DFT results

1. CuV2O6 (P-1): r2SCAN unit cell volume (Z = 1) 110.4 Å³, volume per atom 12.27 Å³
2. Mg2PBr (P-6m2): revTPSS unit cell volume 98.83 Å³, number of formula units Z 1
3. Bi2SrO6 (P-31m): SG4 unit cell volume 144.9 Å³, number of formula units Z 1
4. Ti2GeWN6 (Cc): r2SCAN unit cell volume (Z = 4) 444.0 Å³
5. Au5BO4 (P21/c): r2SCAN unit cell volume (Z = 8) 1175 Å³, volume per atom 14.69 Å³
6. Sn2Cd7Li11As8 (P-4m2): r²SCAN+rVV10 unit cell volume (Z = 1) 567.3 Å³
7. ZrS2 (P21/c): SCAN+rVV10 unit cell volume (Z = 4) 244.3 Å³
8. CoN (Fm-3m): r2SCAN unit cell volume (Z = 4) 62.95 Å³
9. Ca9Si4O18 (P21): HSE06 unit cell volume 890.3 Å³, number of formula units Z 2, volume per atom 14.36 Å³
10. SnY4La4Ge3C2 (Amm2): PBEsol unit cell volume 719.0 Å³, number of formula units Z 2
11. VBi2Pb7O12 (C2): PBE+U unit cell volume 955.7 Å³, number of atoms in the cell 44
12. Sn2TiHfC4 (P3m1): r2SCAN unit cell volume 122.7 Å³, number of formula units Z 1, volume per atom 15.34 Å³
13. TaSb2 (P4/nmm): MS1 unit cell volume 133.9 Å³, number of formula units Z 2
14. Sc3Zr (Pmmn): HSE06 unit cell volume 196.1 Å³, number of formula units Z 2
15. Sc6V24C25 (Cm): r2SCAN unit cell volume (110 atoms) 1136 Å³, volume per atom 10.33 Å³
16. PbAlF5 (P4): r2SCAN unit cell volume (Z = 1) 97.79 Å³
17. Ga5CoU (P4/mmm): r²SCAN+SOC unit cell volume (7 atoms) 117.2 Å³
18. AlRu4Si3 (P4/mmm): r2SCAN unit cell volume 99.68 Å³, number of atoms in the cell 8, volume per atom 12.46 Å³
19. HgAg2SiS3Te (Cm): r2SCAN unit cell volume (Z = 2) 388.4 Å³, volume per atom 24.28 Å³
20. Zn9InC10N20 (P1): r2SCAN unit cell volume 1059 Å³, number of atoms in the cell 80
21. Fe4YbGe2 (P42/mnm): r2SCAN unit cell volume (Z = 2) 212.1 Å³
22. AuW2Hf (P4/nmm): r²SCAN+rVV10 unit cell volume 137.2 Å³, number of formula units Z 2, volume per atom 17.15 Å³
23. Rh5MoSc2B2 (P4/mbm): r2SCAN unit cell volume 271.0 Å³, number of formula units Z 2, volume per atom 13.55 Å³
24. In3Hg2Ag3Te8 (P-4): r²SCAN+rVV10 unit cell volume 540.2 Å³, number of formula units Z 1